formula & symmetry & method & result \\
\hline
monoclinic RhScCa2O6 & P21/c, No. 14 & r²SCAN & Ca-3d N(E_F) per eV per Ca atom 0.041; Sc-3d N(E_F) per eV per Sc atom 0.061; Rh-4d N(E_F) per eV per Rh atom 1.77; O-2p N(E_F) per eV per O atom 0.25 \\
CaIr6In6 & Immm & r²SCAN & Ca-3d N(E_F) per eV per Ca atom 0.34; Ir-5d N(E_F) per eV per Ir atom 1.03; In-5s N(E_F) per eV per In atom 0.093; In-5p N(E_F) per eV per In atom 0.32 \\
trigonal AlGaNi4Ti2 & P-3m1, No. 164 & r²SCAN & Ti-3d N(E_F) per eV per Ti atom 0.99; Ni-3d N(E_F) per eV per Ni atom 0.41; Ga-4s N(E_F) per eV per Ga atom 0.020; Ga-4p N(E_F) per eV per Ga atom 0.51; Al-3p N(E_F) per eV per Al atom 0.56 \\
triclinic Zn4Au5Ag2 & P-1, No. 2 & r²SCAN & Ag-4d N(E_F) per eV per Ag atom 0.035; Au-5d N(E_F) per eV per Au atom 0.058; Zn-3d N(E_F) per eV per Zn atom 0.005 \\
rhombohedral Zr3SrN4 & R-3m, No. 166 & r²SCAN & Sr-4d N(E_F) per eV per Sr atom 0.22; Zr-4d N(E_F) per eV per Zr atom 0.38; N-2p N(E_F) per eV per N atom 0.074 \\
CaZn2Sn2 & P4/nmm & r²SCAN & Ca-3d N(E_F) per eV per Ca atom 0.12; Zn-3d N(E_F) per eV per Zn atom 0.007; Sn-5s N(E_F) per eV per Sn atom 0.033; Sn-5p N(E_F) per eV per Sn atom 0.28 \\
Ba3In2Al3 & P63/mmc & r²SCAN & Ba-5d N(E_F) per eV per Ba atom 0.40; In-5s N(E_F) per eV per In atom 0.025; In-5p N(E_F) per eV per In atom 0.47; Al-3p N(E_F) per eV per Al atom 0.26 \\
monoclinic Pa3RbS6 & P21/m, No. 11 & r²SCAN+rVV10 & Pa-6d N(E_F) per eV per Pa atom 0.23; Pa-5f N(E_F) per eV per Pa atom 1.55; S-3p N(E_F) per eV per S atom 0.033 \\
Tl3FeO6 & Cmc21 & r²SCAN & Tl-6s N(E_F) per eV per Tl atom 0.002; Tl-6p N(E_F) per eV per Tl atom 0.002; Fe-3d N(E_F) per eV per Fe atom 0.10; O-2p N(E_F) per eV per O atom 0.045 \\
tetragonal Bi2CoTi4 & I4/mcm, No. 140 & r²SCAN & Ti-3d N(E_F) per eV per Ti atom 0.54; Co-3d N(E_F) per eV per Co atom 0.29; Bi-6s N(E_F) per eV per Bi atom 0.005; Bi-6p N(E_F) per eV per Bi atom 0.057 \\
orthorhombic Ca2GeN2 & Cmce, No. 64 & r²SCAN & Ca-3d N(E_F) per eV per Ca atom 0.016; Ge-4s N(E_F) per eV per Ge atom 0.014; Ge-4p N(E_F) per eV per Ge atom 0.054; N-2p N(E_F) per eV per N atom 0.039 \\
monoclinic In2Hf5 & C2/m, No. 12 & r²SCAN & Hf-5d N(E_F) per eV per Hf atom 0.98; In-5s N(E_F) per eV per In atom 0.032; In-5p N(E_F) per eV per In atom 0.25 \\
MgPdAu6 & P-6m2 & r²SCAN & Pd-4d N(E_F) per eV per Pd atom 0.42; Au-5d N(E_F) per eV per Au atom 0.094 \\
monoclinic SnZn5Ag6 & P2/m, No. 10 & r²SCAN & Ag-4d N(E_F) per eV per Ag atom 0.041; Zn-3d N(E_F) per eV per Zn atom 0.004; Sn-5s N(E_F) per eV per Sn atom 0.098; Sn-5p N(E_F) per eV per Sn atom 0.39 \\
orthorhombic ZrSb & Cmcm, No. 63 & r²SCAN & Zr-4d N(E_F) per eV per Zr atom 1.02; Sb-5s N(E_F) per eV per Sb atom 0.010; Sb-5p N(E_F) per eV per Sb atom 0.17 \\
orthorhombic AlAu5Pd2 & Pbam, No. 55 & r²SCAN & Pd-4d N(E_F) per eV per Pd atom 0.22; Au-5d N(E_F) per eV per Au atom 0.074; Al-3p N(E_F) per eV per Al atom 0.32 \\
RhTi6N4 & Cmcm & r²SCAN & Rh-4d N(E_F) per eV per Rh atom 0.42; Ti-3d N(E_F) per eV per Ti atom 0.74; N-2p N(E_F) per eV per N atom 0.080 \\
rhombohedral Au4Ba3 & R-3, No. 148 & r²SCAN & Ba-5d N(E_F) per eV per Ba atom 0.91; Au-5d N(E_F) per eV per Au atom 0.036 \\
Ba3Sr3Ge4 & Amm2 & r²SCAN & Ba-5d N(E_F) per eV per Ba atom 0.65; Sr-4d N(E_F) per eV per Sr atom 0.56; Ge-4s N(E_F) per eV per Ge atom 0.008; Ge-4p N(E_F) per eV per Ge atom 1.05 \\
tetragonal Cr2YSi2C & P4/mmm, No. 123 & r²SCAN & Y-4d N(E_F) per eV per Y atom 0.54; Cr-3d N(E_F) per eV per Cr atom 0.72; Si-3p N(E_F) per eV per Si atom 0.14; C-2p N(E_F) per eV per C atom 0.15 \\
monoclinic Al23Ni6La4 & C2/m, No. 12 & r²SCAN & La-5d N(E_F) per eV per La atom 0.41; La-4f N(E_F) per eV per La atom 0.083; Ni-3d N(E_F) per eV per Ni atom 0.19; Al-3p N(E_F) per eV per Al atom 0.18 \\
tetragonal NiTi4Hf & P4/mmm, No. 123 & r²SCAN & Hf-5d N(E_F) per eV per Hf atom 1.14; Ti-3d N(E_F) per eV per Ti atom 0.92; Ni-3d N(E_F) per eV per Ni atom 0.50 \\
orthorhombic Ga5Cu5Y2 & Pmmm, No. 47 & r²SCAN & Y-4d N(E_F) per eV per Y atom 0.94; Cu-3d N(E_F) per eV per Cu atom 0.11; Ga-4s N(E_F) per eV per Ga atom 0.051; Ga-4p N(E_F) per eV per Ga atom 0.29 \\
orthorhombic Pt5Mn2Ge & Pbam, No. 55 & r²SCAN & Mn-3d N(E_F) per eV per Mn atom 0.084; Pt-5d N(E_F) per eV per Pt atom 0.11; Ge-4s N(E_F) per eV per Ge atom 0.028; Ge-4p N(E_F) per eV per Ge atom 0.16 \\